Computed values

We ran DFT (r2SCAN) on tetragonal Ca2MoInN [P4/mmm] (remark: another spin order may be lower) and found that its total magnetic moment is 1.67 μB per formula unit.

When rhombohedral Ac2TeSe [R-3m] is calculated with r²SCAN+rVV10, the total magnetic moment is 0.00 μB per formula unit.

When tetragonal ScMnS2 [P4/mmm] is calculated with hybrid DFT (HSE06) (remark: another spin order may be lower), the total magnetic moment is 4.27 μB per formula unit.

When cubic Ta2CrCo [Fm-3m] is calculated with DFT (r2SCAN) (remark: another spin order may be lower), the total magnetic moment is 1.08 μB per formula unit.

We ran r²SCAN+rVV10 on tetragonal TiNb2Sb [P42/mmc] and found that its total magnetic moment is 0.00 μB per formula unit.

We ran DFT (r2SCAN) on orthorhombic NaAuO2 [Pmmm] and found that its total magnetic moment is 0.00 μB per formula unit.

When tetragonal CsCo2Se2 [I4/mmm] is calculated with MS-PBEl (remark: doubtful: it relaxed to a cell whose proportions differ from the given one's by over 8%; other calculations of this phase find no net moment), the total magnetic moment is 4.79 μB per formula unit.

When trigonal MgTi2N [P-3m1] is calculated with DFT (r2SCAN) (remark: the magnetic order is undecided), the total magnetic moment is 0.21 μB per formula unit.